orthorhombic CaRhO₃ in Cmcm by r²SCAN => square root of the per-axis mean-square displacement (MSD) of Ca at 0 K 0.046 Å, square root of the per-axis mean-square displacement (MSD) of Rh at 0 K 0.029 Å, square root of the per-axis mean-square displacement (MSD) of O at 0 K 0.053 Å
monoclinic Ba₆Au₃In in P2₁/m by r²SCAN => DOS(EF) 0.75 per eV per atom
monoclinic W₂SeTe₃ in P2₁/m, two-dimensional structure, 2L by rev-vdW-DF2 => surface EA 3.75 eV
cubic Rb₂NaCrCl₆ in Fm-3m by r2SCAN with spin–orbit coupling => anisotropy constant K -0.0042 MJ/m³, magnetocrystalline anisotropy (MCA) -0.0066 meV per magnetic atom
Ca2LuRuO6 in P21/c by r²SCAN (remark: without LO-TO splitting) => maximum zone-center phonon frequency (no LO-TO splitting) 743 cm-1
Ag3GaAl2 in Pmmn by r2SCAN-L => electronic DOS in a window of about ±0.4 eV centered on the Fermi energy 0.248 states/eV per atom
rhombohedral Cs₃Rb₃BaI₈ in R-3m by r2SCAN+rVV10 => enthalpy of formation -1.78 eV per atom
film of Ga (010) on ZnF₂ (110) (rutile type) by r2SCAN+rVV10 with HSE06 band edges => φBn 1.25 eV
tetragonal LiMn₂O₄ in P-4m2, double counting: following, bands: pbesol, kelvin: 600 by PBEsol+DMFT at 600 K => smaller of the magnetic-ion shares of the valence and conduction band edge states in DMFT, taken as 0 when no gap exists or a wide band sets it 25 %
cubic RuTe₂, Br incorporated on the Te sublattice by HSE06 => E(+/0) - E_VBM 0.74 eV, E_CBM - E(+/0) 0.00 eV
tetragonal Pb₃Hg₂S₅ in I4/mmm by r²SCAN => enthalpy of formation -0.43 eV per atom
cubic ZrN in Fm-3m, diffusion of Zr-site Re via Zr vacancies, rock-salt by r²SCAN (remark: The lowest form has the vacancy as far from the guest as the definition allows, so they may repel, and be kept together only by the definition) => migration barrier for 3D diffusion 3.40 eV, energy of the highest-lying transition state in which the impurity atom moves 3.16 eV
orthorhombic BeZn₄Se₃Te₂ in Imm2 by PBEsol => conduction-band effective mass 0.12 m0
orthorhombic TaCo in Pnma by r²SCAN => principal EFG component Vzz at the Ta site -14.4 ×10²¹ V/m², η of the EFG at Ta 0.35, Ta NQCC (absolute value) 1101 MHz, frequency of the uppermost Ta NQR line 233 MHz, principal EFG component Vzz at the Co site 5.56 ×10²¹ V/m², η of the EFG at Co 0.41
orthorhombic ZrPdP in Pnma by r²SCAN => avg. Bader vol. (Zr) 13.8 Å^3, avg. Bader vol. (Pd) 16.6 Å^3, avg. Bader vol. (P) 17.4 Å^3
trigonal ScLaPt₂Al₂ in P-3m1, P = 12 GPa by HISS (remark: without LO-TO splitting) => maximum zone-center phonon frequency (no LO-TO splitting) 372 cm-1